At the r2SCAN+rVV10 level, monoclinic C₁₆H₁₆ClNO₃ (P2₁) shows a mh at 23° to the (100) plane normal of 2.7 m0, a mh* (∥ b) of 11 m0 and a hole eff. mass (3° from [101̄]) of 44 m0.
At the r2SCAN level, tetragonal Mg₄Pd₃Ga (P4/mmm) shows a Drude plasma energy ħΩ_p of 6.58 eV, an rms band velocity at the Fermi level of 9.45 ×10⁵ m/s, a ρ0λ product of 11.4 ×10⁻¹⁶ Ω m², a minimum unscreened plasma frequency of 6.29 eV, a maximum plasma frequency of 6.72 eV and a ρ0λ along the best axis of 10.6 ×10⁻¹⁶ Ω m².
At the r2SCAN level, interstitial F in amorphous Si2N2O (mean over sites) (remark: the same calculation in HSE06 failed its lab check in oxides; a learned potential made the glass) shows a (0/-) charge transition level above the VBM of 0.43 eV.
At the r2SCAN level, the (111) surface of TaV5C3 (C2/m) shows a work function Φ of 4.27 eV.